[r²SCAN+rVV10] Mg2NiS2O6F8 in C2/m: largest atomic moment = 0.99 μB, magnetisation = 0.00 T
[r²SCAN+rVV10] In1 O5 P1 Zn1 in C2/c, no. 15: net magnetic moment = 0.00 μB per atom
[r2SCAN meta-GGA] Ca4As2S in I-42d: strongest Raman line = 232 cm-1, strongest Raman line percent of area = 39, strongest Raman line efficiency = 810 ×10⁻⁹ per cm per sr, total Raman efficiency = 2100 ×10⁻⁹ per cm per sr, mean electronic permittivity = 7.20
[rVV10] GeSe2 in R-3m: lowest optical phonon at the zone centre (negative if imaginary) = 92.89 cm⁻¹
[r2SCAN meta-GGA] Nb2 O9 Sr4 in P6₃/m, no. 176 (remark: has imaginary modes): most imaginary phonon frequency = -29 cm-1, highest phonon frequency = 803 cm-1
[r2SCAN meta-GGA] MgScGaO4 in Imma, at 300 K: frequency below which heat is carried in 100 nm grains (50%) = 125 cm-1, frequency below which heat is carried in 100 nm grains (90%) = 290 cm-1
[r²SCAN-L] Hf1 S2 Se2 Ta1 in P3m1, no. 156, substitutional Cl impurity at the S site (next to 3 Hf), 1 of 8 replaced: density of states within about 0.4 eV of the Fermi level = 0.426 states/eV per atom
[r2SCAN meta-GGA] Hf4NbZn5 in P4/mmm: net magnetic moment = 0.00 μB per atom